{"formula": "ScY₃S₆", "sg": "R3̄, #148", "case": "temperature: 300 K", "xc": "r2SCAN", "phonon frequency below which 50% of the heat is carried for a grain size of 100 nm [cm⁻¹]": 58, "phonon frequency below which 90% of the heat is carried for a grain size of 100 nm [cm⁻¹]": 143}